Computed values

Task: estimate the DFT-r2SCAN result for monoclinic BaFe3As3 (P21/m, no. 11).
Answer: net magnetic moment μ 1.10 μB per atom